First-principles data

formula & symmetry & functional & cell volume V (Z = 2) [Å³] \\
\hline
HNbSe$_2$ & P6$_3$/mmc & vdW-DF-cx & 132.5 \\